The point defect N$_{\mathrm{O}}$ in SrMgB$_2$O$_5$ (space group P2$_1$/c) (site 4e at 0.28 0.08 0.55) was studied in r2SCAN with HSE06 band edges, where its PL band width W(300 K) for electron capture by the 0 state equals 0.90 eV.
Within r2SCAN, BaLaMgRuO$_6$ (space group I$\bar{4}$) is found to have a max. atomic-sphere spin moment m$_s$ of 1.54 Bohr magnetons.
Within r2SCAN, vacancy-ordered double perovskite cesium hexachlorotungstate(IV) (space group Fm$\bar{3}$m) is found to have an ε at σ$_{max}$ in tension of 30 % and a theoretical tensile strength σ$_{max}$ in the cubic [001] direction of 2.05 GPa.
Indium hopping between interstitial positions in zinc-blende boron nitride (+1 charge state) was studied in r2SCAN (remark: this method missed its lab check), where its E$_{mig}$ for diffusion in three dimensions equals 6.35 eV.
Within r2SCAN+rVV10, CdSiSb$_2$ (space group I$\bar{4}$2d) is found to have a density of 5.33 g/cm^3, a decomposition energy ΔE$_d$ (compound minus competing phases) of 79 meV per atom and a cohesive energy of 2.90 eV atom⁻¹.
Be on B's site in CsTaB2O6 (space group Pmn21) (in the growth that favours it most) was studied in r2SCAN with HSE06 band edges (remark: further charges may be stable), where its charge-state 0 formation energy (E$_F$ at the VB maximum) equals 1.87 eV and its charge-state -1 formation energy (E$_F$ at the VB maximum) equals 3.29 eV.
Within r2SCAN, the (015) surface of NbV2W7 (space group P2/m) is found to have a work function Φ of 4.77 eV.
Within r2SCAN, Y$_2$MgCu$_{16}$ (space group R3m) is found to have a N(E$_F$) of 0.45 per eV per atom.
Within r2SCAN, Hf$_2$IrZn (space group P4/mmm) is found to have a CIELAB lightness L* of 78, an a* value of -2, a CIELAB b* of 6 and a CIELAB chroma of 6.
Bi$_2$O$_3$(11$\bar{1}$) with a Ta$_5$Si$_3$(211) overlayer was studied in r2SCAN+rVV10 with HSE06 band edges (remark: this method failed a lab check: a barrier's change between two metals on one substrate), where its n-SBH equals 0.902 eV and its p-SBH equals 2.16 eV.
Cu2ZnHfS4 (space group P-42m) was studied in SevenNet-0 (machine-learned potential), where its Hill-averaged shear modulus G$_H$ equals 19.31 GPa, its Young's modulus (Voigt–Reuss–Hill average) equals 53.10 GPa, its c$_{11}$ equals 88.94 GPa, its c$_{12}$ equals 66.47 GPa, its c$_{13}$ equals 61.49 GPa and its c$_{33}$ equals 81.94 GPa.
Within r2SCAN, Sc$_2$Zn$_3$Ga$_4$ (space group Cmce) is found to have a small-sphere absorption in water over the 400–700 nm range of 12 μm²/μm³ and a small-sphere absorption in water over the 700–1350 nm range of 3.7 μm²/μm³.
BaSrMgSe3 (space group Pnma) was studied in r2SCAN+rVV10, where its B/G equals 1.82, its longitudinal acoustic velocity equals 4.03 km/s, its shear sound velocity equals 2.27 km/s, its average elastic wave velocity v$_m$ equals 2.52 km/s, its Debye temperature equals 244 K and its minimum lattice thermal conductivity equals 0.50 W/m·K.
Within r2SCAN, PdP4 (space group P21/c) is found to have an avg. Im ε$_{inter}$ for λ from 800 to 2500 nm of 19.
Mo$_2$Rh$_2$Pt$_5$ (space group C2/m) was studied in r2SCAN, where its elastic constant C$_{44}$ equals 171 GPa, its elastic constant C$_{55}$ equals 122 GPa, its elastic constant C$_{66}$ equals 158 GPa, its elastic constant C$_{15}$ equals 32.1 GPa, its elastic constant C$_{25}$ equals 6.2 GPa and its elastic constant C$_{35}$ equals -43.0 GPa.
CB electrons in PdSe$_2$ (palladium diselenide) (space group C2/c) was studied in r2SCAN + spin-orbit coupling (remark: The undoped crystal's own electrons and holes change the coefficient by 10 μV/K or more up to 10¹⁹ per cm³ at 300 K, up to 10²⁰ at 600 K and up to 10²⁰ at 900 K, and the second set's often at heavier doping and lower temperature too. Those values hang on the gap, and on giving electrons and holes the same relaxation time. r2SCAN usually makes a gap too narrow. HSE06 gives these bands a gap of 0.71 eV), where its thermoelectric power (TEP) at 300 K with doping of 1e+18 per cubic centimetre equals -224 μV K⁻¹, its thermoelectric power (TEP) at 300 K with doping of 1e+19 per cubic centimetre equals -284 μV K⁻¹, its thermoelectric power (TEP) at 300 K with doping of 1e+20 per cubic centimetre equals -128 μV K⁻¹ and its thermoelectric power (TEP) at 300 K with doping of 1e+21 per cubic centimetre equals -35 μV K⁻¹.